{"formula": "Sc2In4O9", "sg": "P-3c1", "xc": "DFT-r2SCAN", "density [g/cm³]": 6.18, "energy above competing phases [meV/atom]": 41, "cohesive energy [eV/atom]": 5.36}
{"formula": "film of a-Ti0.6Sc0.4O1.8 on 1L tungsten disulfide", "xc": "dielectric-dependent PBE0", "remark": "a learned potential made the glass; this method failed its lab check", "calculated insulator gap [eV]": 4.948}
{"formula": "Ir2CoCuAl4", "sg": "C222, orthorhombic", "xc": "DFT-r2SCAN", "volume [Å³ per atom]": 13.3}
{"formula": "RuNiCuAl3", "sg": "P4mm, tetragonal", "xc": "DFT-HSE06", "formation energy [eV per atom]": -0.65}
{"formula": "K2HgPdF6", "sg": "P21/c, monoclinic", "xc": "DFT-r2SCAN", "nearest neighbours (Pd–F) [Å]": 1.97, "nearest neighbours (Hg–F) [Å]": 2.06, "nearest neighbours (K–F) [Å]": 2.62}
{"formula": "β1-Cu3Al", "sg": "Fm-3m", "xc": "DFT-r2SCAN", "bulk modulus [GPa]": 152}
{"formula": "PbNpO2(TeO3)2", "sg": "C2/m", "xc": "r2SCAN+rVV10", "nearest neighbours (Np–O) [Å]": 1.80, "nearest neighbours (Te–O) [Å]": 1.84, "nearest neighbours (Pb–O) [Å]": 2.48}
{"formula": "Ac2BiH3", "sg": "C2/m, monoclinic", "xc": "r2SCAN shifted to the HSE06 gap+SOC", "refractive index at 589 nm (along b)": 3.12, "refractive index at 589 nm (at 4° from a)": 3.24, "refractive index at 589 nm (nearly perpendicular to the ab plane)": 4.17}
{"formula": "hafnium pentatelluride (HfTe5)", "sg": "Cm, monoclinic", "xc": "r2SCAN+rVV10 and r2SCAN", "strongest infrared line [cm-1]": 29, "strongest infrared line's intensity [km/mol]": 428, "total infrared intensity [km/mol]": 1909, "highest polar longitudinal frequency [cm-1]": 187}
{"formula": "Na2TiV2S6", "sg": "C2/m, monoclinic", "xc": "DFT-r2SCAN", "electrons per atom (filled shells, Ti 3d)": 2.6, "electrons per atom (filled shells, V 3d)": 3.7, "band centre from the Fermi level (filled shells, V 3d) [eV]": -2.08, "electrons per atom (filled shells, S 3p)": 4.8, "band centre from the Fermi level (filled shells, S 3p) [eV]": -3.28}
{"formula": "Ba2Mg(BO3)2", "sg": "R-3m, rhombohedral", "xc": "DFT-r2SCAN", "mean Bader basin volume (Ba) [Å³]": 21.6, "mean Bader basin volume (Mg) [Å³]": 4.7, "mean Bader basin volume (B) [Å³]": 1.6, "mean Bader basin volume (O) [Å³]": 14.3}
{"formula": "TaSbO5", "sg": "P21/m, monoclinic", "case": "121Sb Mössbauer parameters", "xc": "DFT-r2SCAN", "mean isomer shift against InSb [mm/s]": 7.58}